DFT results

Formula; Space group; Theory; Result
Tl2ReBr4Cl2; C2/m; r²SCAN+rVV10; volume of the conventional unit cell (18 atoms) 511.4 Å³
Hg5SSe4; R3m; Stillinger-Weber (force field); "volume of the conventional unit cell (hexagonal axes) 824.9 Å³; number of formula units Z 3"